{"formula": "Y6SeO12", "sg": "R-3", "case": "C on O's site, site 18f at 0.03 0.23 0.4", "xc": "r2SCAN with HSE06 band edges", "remark": "further charges may be stable", "transition level ε(4+/2+) measured from the VBM [eV]": 1.78, "transition level ε(4+/2+) measured down from the CBM [eV]": 2.13, "transition level ε(2+/0) measured from the VBM [eV]": 2.12, "transition level ε(2+/0) measured down from the CBM [eV]": 1.79}
{"formula": "Cs2Te2", "sg": "Pbam", "case": "Te vacancy", "xc": "DD-RSH-CAM", "transition level ε(0/-) measured from the VBM [eV]": 1.83, "transition level ε(0/-) measured down from the CBM [eV]": 0.59, "transition level ε(-/2-) measured from the VBM [eV]": 2.01, "transition level ε(-/2-) measured down from the CBM [eV]": 0.41}
{"formula": "BaGe₂P₂", "sg": "P4₂mc, no. 105", "case": "phosphorus vacancy (VP)", "xc": "DD-RSH-CAM", "transition level ε(+/0) measured from the VBM [eV]": 0.60, "transition level ε(+/0) measured down from the CBM [eV]": 0.63, "transition level ε(0/-) measured from the VBM [eV]": 0.73, "transition level ε(0/-) measured down from the CBM [eV]": 0.50}
{"formula": "melt-quenched amorphous InGaZnO₄", "case": "nitrogen in an interstitial position (Nᵢ), site-to-site average", "xc": "HSE06", "remark": "this method failed its lab check; a learned potential made the glass", "transition level ε(+/0) measured from the VBM [eV]": 1.95, "transition level ε(+/0) measured down from the CBM [eV]": 0.74, "transition level ε(0/-) measured from the VBM [eV]": 2.41, "transition level ε(0/-) measured down from the CBM [eV]": 0.28, "transition level ε(+/-) measured from the VBM [eV]": 2.18, "transition level ε(+/-) measured down from the CBM [eV]": 0.51}
{"formula": "ZnBr₂", "sg": "I4₁/acd, no. 142", "case": "bromine vacancy (VBr), Wyckoff position 32g (0.01, -0.0, 0.88)", "xc": "DD-RSH-CAM", "transition level ε(+/-) measured from the VBM [eV]": 3.95, "transition level ε(+/-) measured down from the CBM [eV]": 2.21}
{"formula": "BaMg2Sb2", "sg": "P-3m1", "case": "Sb vacancy", "xc": "HSE06", "remark": "further charges may be stable", "transition level ε(2+/+) measured from the VBM [eV]": 0.24, "transition level ε(2+/+) measured down from the CBM [eV]": 1.13, "transition level ε(+/0) measured from the VBM [eV]": 1.34, "transition level ε(+/0) measured down from the CBM [eV]": 0.02}
{"formula": "MgO", "case": "boron–titanium defect pair (BMg–TiMg)", "xc": "PBE0", "remark": "B_Mg–Ti_Mg(-2) has rearranged away from the named sites; the host may rearrange around B_Mg–Ti_Mg(-2); some electrons of B_Mg–Ti_Mg(-2) may be the host's own; B_Mg–Ti_Mg can rearrange into a lower defect", "transition level ε(-/2-) measured from the VBM [eV]": 6.23}
{"formula": "alpha-Mo₃Bi₂O₁₂", "case": "oxygen-site nitrogen (NO), crystallographic site 4e, x/a = 0.38, y/b = 0.21, z/c = 0.43", "xc": "HSE06", "remark": "further charges may be stable", "transition level ε(3+/-) measured from the VBM [eV]": 1.48, "transition level ε(3+/-) measured down from the CBM [eV]": 2.21}
{"formula": "InAsSe₃", "sg": "Cmc2₁, no. 36", "case": "indium-site magnesium (MgIn)", "xc": "HSE06", "transition level ε(0/-) measured from the VBM [eV]": 0.01, "transition level ε(0/-) measured down from the CBM [eV]": 1.21}
{"formula": "Ag2WO4", "sg": "Pnnm", "case": "O vacancy, site 8h at 0.19 0.42 0.26", "xc": "DD-RSH-CAM", "transition level ε(2+/0) measured from the VBM [eV]": 2.69, "transition level ε(2+/0) measured down from the CBM [eV]": 1.13, "transition level ε(0/-) measured from the VBM [eV]": 3.02, "transition level ε(0/-) measured down from the CBM [eV]": 0.80, "transition level ε(-/2-) measured from the VBM [eV]": 3.70, "transition level ε(-/2-) measured down from the CBM [eV]": 0.13}
{"formula": "chalcopyrite SnZnN₂", "case": "zinc-site lithium (LiZn)", "xc": "r2SCAN with HSE06 band edges", "transition level ε(0/-) measured from the VBM [eV]": 0.05, "transition level ε(0/-) measured down from the CBM [eV]": 1.12}
{"formula": "o-MgB₁₂C₂", "case": "hydrogen in an interstitial position (Hᵢ)", "xc": "r2SCAN with HSE06 band edges", "remark": "further charges may be stable", "transition level ε(+/-) measured from the VBM [eV]": 2.82, "transition level ε(+/-) measured down from the CBM [eV]": 0.12}
{"formula": "BeAg₂GeS₄", "sg": "I-4, no. 82", "case": "beryllium antisite on the germanium site (BeGe)", "xc": "HSE06", "transition level ε(+/0) measured from the VBM [eV]": 0.20, "transition level ε(+/0) measured down from the CBM [eV]": 2.46, "transition level ε(0/-) measured from the VBM [eV]": 0.93, "transition level ε(0/-) measured down from the CBM [eV]": 1.73, "transition level ε(-/2-) measured from the VBM [eV]": 0.93, "transition level ε(-/2-) measured down from the CBM [eV]": 1.73}
{"formula": "ScSr₃P₃", "sg": "P2₁/c, no. 14", "case": "scandium-site manganese (MnSc)", "xc": "HSE06", "transition level ε(2+/+) measured from the VBM [eV]": 0.06, "transition level ε(2+/+) measured down from the CBM [eV]": 2.29, "transition level ε(+/0) measured from the VBM [eV]": 0.34, "transition level ε(+/0) measured down from the CBM [eV]": 2.01, "transition level ε(0/-) measured from the VBM [eV]": 0.84, "transition level ε(0/-) measured down from the CBM [eV]": 1.51}
{"formula": "Al₄CdAs₄Se", "sg": "R3m, no. 160", "case": "aluminum vacancy (VAl), at (0, 0, 0.59), Wyckoff 3a", "xc": "HSE06", "transition level ε(0/-) measured from the VBM [eV]": 0.89, "transition level ε(0/-) measured down from the CBM [eV]": 1.35, "transition level ε(-/2-) measured from the VBM [eV]": 0.91, "transition level ε(-/2-) measured down from the CBM [eV]": 1.33}
{"formula": "Zn₇MgO₈", "sg": "P3m1, no. 156", "case": "zinc-site aluminum (AlZn), Wyckoff position 3d (0.83, 0.17, 0.5)", "xc": "r2SCAN with HSE06 band edges", "remark": "further charges may be stable", "transition level ε(+/0) measured from the VBM [eV]": 2.77, "transition level ε(+/0) measured down from the CBM [eV]": 0.04}
{"formula": "inverse spinel MgGa2O4", "sg": "Imma", "case": "Li on Mg's site", "xc": "HSE06", "remark": "further charges may be stable", "transition level ε(0/-) measured from the VBM [eV]": 0.96, "transition level ε(0/-) measured down from the CBM [eV]": 3.59}
{"formula": "NbMg₂N₃", "sg": "C2/c, no. 15", "case": "magnesium-site lithium (LiMg)", "xc": "HSE06", "transition level ε(0/-) measured from the VBM [eV]": 0.02, "transition level ε(0/-) measured down from the CBM [eV]": 2.29}
{"formula": "Sc6WO12", "sg": "R-3", "case": "Sc on W's site", "xc": "DD-RSH-CAM", "transition level ε(+/0) measured from the VBM [eV]": 1.96, "transition level ε(+/0) measured down from the CBM [eV]": 3.69}
{"formula": "BaGe2O5", "sg": "Cmce", "case": "N on O's site, site 8f at 0 0.17 0.4", "xc": "HSE06", "transition level ε(0/-) measured from the VBM [eV]": 1.64, "transition level ε(0/-) measured down from the CBM [eV]": 2.26}
{"formula": "Al₅Lu₃O₁₂", "sg": "Ia-3d, no. 230", "case": "lutetium-site zirconium (ZrLu)", "xc": "r2SCAN with HSE06 band edges", "transition level ε(+/0) measured from the VBM [eV]": 5.04, "transition level ε(+/0) measured down from the CBM [eV]": 1.60, "transition level ε(0/-) measured from the VBM [eV]": 6.39, "transition level ε(0/-) measured down from the CBM [eV]": 0.24}
{"formula": "SnGa₄O₇", "sg": "Pmn2₁, no. 31", "case": "oxygen-site fluorine (FO), 4b (0.14, 0.18, 0.65)", "xc": "r2SCAN with HSE06 band edges", "transition level ε(+/-) measured from the VBM [eV]": 2.59, "transition level ε(+/-) measured down from the CBM [eV]": 1.31}
{"formula": "melt-quenched amorphous Y₂O₃", "case": "oxygen vacancy (VO), site-to-site average", "xc": "r²SCAN", "remark": "the same calculation in HSE06 failed its lab check; a learned potential made the glass", "transition level ε(2+/+) measured from the VBM [eV]": 3.19, "transition level ε(-/2-) measured from the VBM [eV]": 4.15}
{"formula": "zinc-blende GaAs", "sg": "F-43m", "case": "N on As's site next to interstitial H", "xc": "HSE06", "transition level ε(+/0) measured from the VBM [eV]": 1.01, "transition level ε(+/0) measured down from the CBM [eV]": 0.33}